Computed values

When ordered Ba1.5Sr0.5SnO3 (#164) is calculated with DFT (r2SCAN), the hole effective mass m_h* in the (001) plane is 0.82 m₀ and the m_h* (∥ c) is 2.3 m₀.

We ran PET-OMat-S (machine-learned potential) on Co3CuN (#221) and found that its heat of formation is 0.0 eV atom⁻¹.

When NaBa2LaS4 (#10) is calculated with r2SCAN+rVV10 shifted to the HSE06 gap, the RI at 589 nm (vibration direction 42° from a) is 2.27, the index of refraction along b at a wavelength of 589 nm is 2.29 and the refractive index at 589 nm at 23° to the c axis is 2.36.

When AgGaSe2 (101) (I-42d) on top of Cs2GeF6 (110) (Fm-3m) is calculated with r2SCAN+rVV10 with HSE06 band edges, the ΔE_v (film relative to the substrate) is 5.09 eV and the ΔE_c (film relative to the substrate) is -2.32 eV.

When Ga4GeSb2Te (#82) (temperature: 300, mass of: Ge, mass: 127.6) is calculated with Boltzmann equation in r2SCAN, with Ge's mass set to 127.6, the coherence fraction κ_C/(κ_P + κ_C) at 300 K from r2SCAN BTE calculations with one element's mass modified is 0.72 %, the r2SCAN BTE 4ph share of heat-carrying phonon scattering at T = 300 K with mass substitution on one element is 10.6 %, the κ-weighted median phonon MFP at 300 K with mass substitution on one element (Boltzmann transport, r2SCAN meta-GGA) is 126.0 nm, the BTE-calculated LTC along the a axis at 300 K using r2SCAN with one element assigned a different mass is 15.17 W m-1 K-1, the κ_l,b (300 K, BTE, r2SCAN, mass substitution on one element) is 15.17 W m-1 K-1 and the κ_L along c at 300 K (r2SCAN BTE, mass of one atomic species changed) is 13.32 W m-1 K-1.

When ordered BeSn0.5Si0.5Sb0.5As1.5 (#1) is calculated with DFT (r2SCAN), the hole effective mass (harmonic mean over directions) is 0.176 m₀, the modulus of rigidity (Hill average) is 48.50 GPa, the E_Hill is 118.1 GPa, the ΔE_mix vs. I-4 Be2SnSiAs4 and I-4 Be2SnSiSb4 is 22.21 meV atom⁻¹, the ν (Hill average) is 0.217 and the longitudinal wave velocity of the polycrystalline aggregate is 5.272 km s⁻¹.

We ran DFT (r2SCAN) on niobium indium carbide (#160) and found that its wavelength of the dip in R(λ) is 530 nm and its reflectance at the dip is 46 %.

We ran DFT (r2SCAN) on Pd9AuBi2 (#123) and found that its V/N is 17 A^3/atom.

We ran r2SCAN with HSE06 band edges on the Se_i defect in ordered Sc2Se0.5S2.5 (#12) (defect formation energy minimized over growth conditions) (remark: further charges may be stable) and found that its formation energy at the VBM for charge state 0 is 1.36 eV.

We ran DFT (r2SCAN) on BaScB2O6 (#148) and found that its V/N is 13 A^3/atom.

We ran HSE03 on MoCoRhCu (#119) and found that its bulk modulus is 258 GPa.

When VSnSb (#69) is calculated with DFT (r2SCAN), the largest local spin moment inside an integration sphere is 1.94 Bohr magnetons.

When Au2Bi on AlGaN2(0001) is calculated with r2SCAN with HSE06 band edges (remark: this method failed its lab check), the n-type barrier height is 1.55 eV and the p-type barrier height is 2.64 eV.

When Ag6InSn (P-6m2) is calculated with DFT-PBEsol (remark: doubtful: two programs disagree under PBEsol), the index of refraction n for 193 nm light is 1.020.

We ran r2SCAN+rVV10 on BiIn2Se4 (#126) and found that its B/G ratio is 1.43, its longitudinal speed of sound is 2.66 km s⁻¹, its shear wave velocity is 1.60 km s⁻¹, its v_m is 1.77 km s⁻¹, its Debye temperature (Θ_D) is 170 K and its κ_L,min is 0.34 W m-1 K-1.

We ran DFT-PBEsol on VAu3 (#139) (remark: not the ground state) and found that its longitudinal wave velocity of the polycrystalline aggregate is 3.732 km s⁻¹, its transverse elastic wave velocity in the polycrystal is 1.674 km s⁻¹ and its Debye temperature from elastic wave velocities is 221.8 K.

When cadmium(II) telluride (#58) is calculated with hybrid DFT (HSE06), the computed energy band gap is 1.6 eV. Experiment gives CdTe (phase not stated) a band gap of 1.44 eV (298 K, one of two phases listed, phase not identified).

When HfTiFe3Sb2 (#160) is calculated with hybrid DFT (HSE06), the absorption edge at α = 10 μm⁻¹ is 2.057 eV, the R(589 nm) is 50.70 %, the index of refraction n for 589 nm light is 5.870, the index of refraction n for 193 nm light is 1.963 and the k at 193 nm is 2.134.

When Rb8Li8Mg7FeO16 (Cm) is calculated with DFT (r2SCAN), the heat of formation is -2.0 eV atom⁻¹.

When N on O's site in HgCdO2 (C2/m) is calculated with r2SCAN with HSE06 band edges (remark: The perfect crystal gains by a distortion that a defect or a carrier set off in another calculation, so it is probably unstable at 0 K, and these numbers are for the undistorted form), the PL FWHM (300 K, hole capture, initial charge -1) is 0.33 eV.

When ReSnS2Se2 (P-3m1) is calculated with LDA+SOC, the magnetization M is 0.0 Bohr magnetons per atom.

When SrMgNiGa (#160) is calculated with DFT (r2SCAN), the daylight transmittance of a 10 nm film is 41 %, the spectral extent of optical hyperbolicity is 0.04 eV and the average interband contribution to Im(ε) in the 800–2500 nm range is 28.

When LaRh2As2 (I4/mmm) is calculated with DFT (r2SCAN), the per-atom electron population of the occupied La(5d) states is 2.2, the barycentre of the filled part of the La 5d band referenced to the Fermi energy is -2.80 eV, the per-atom electron population of the occupied La(4f) states is 0.2, the barycentre of the filled part of the La 4f band referenced to the Fermi energy is -1.89 eV, the per-atom electron population of the occupied Rh(4d) states is 8.2 and the barycentre of the filled part of the Rh 4d band referenced to the Fermi energy is -3.22 eV.

We ran a thermal average over PBEsol's bands (fitted to HSE06's, with spin-orbit coupling) on Al2CS (#122) and found that its HSE06 hole conductivity mass m*_cond is 0.837 m₀.

We ran r2SCAN+rVV10 on Mg2Cu (P63/mmc) and found that its density of states N(E) averaged over approximately E_F ± 0.2 eV is 0.281 states/eV per atom.

When the La_Sr defect in SrCa2Se3 (#164) is calculated with r2SCAN+rVV10 with HSE06 band edges, the donor level (0/+1) above E_v is 2.92 eV and the donor level (0/+1) below E_c is 0.05 eV.

We ran DFT (r2SCAN) on ScPdAgZn (#216) and found that its V/N is 17 A^3/atom.

We ran hybrid DFT (HSE06) on the (10-14) surface of LiTbSe2 (R-3m) (ending in LiTbSe2 over LiTbSe2, from the bulk band edges) (remark: 4f levels left out) and found that its E_vac − E_CBM is 3.2 eV.

We ran DFT (r2SCAN) on Zn3WN4 (#31) (remark: signs depend on the cell's orientation) and found that its electrooptic constant r33 is 1.83 pm/V, its electrooptic constant r51 is -1.64 pm/V, its electrooptic constant r13 is -1.55 pm/V, its electrooptic constant r23 is -1.41 pm/V and its electrooptic constant r42 is -1.34 pm/V.

When AlPSe4 (#16) is calculated with r2SCAN+rVV10, the V/N is 28 A^3/atom.

When Rb2NaTi3F12 (#11) is calculated with r2SCAN+U, the zz component of the Na electric-field-gradient tensor in its principal axis system is -0.92 ×10²¹ V/m², the EFG asymmetry parameter η at the Na site is 0.52, the unsigned quadrupole coupling constant (QCC) of Na is 2.32 MHz and the highest ν_NQR(Na) is 1.21 MHz.

When Sr2HfO3F2 (#129) is calculated with DFT-PBEsol, the lowest zone-centre optic mode frequency (negative when imaginary) is -25.14 cm-1, the mean electronic dielectric constant ε_∞ is 3.260, the direction-averaged n(0) is 1.806 and the extraordinary minus ordinary refractive index is -0.066.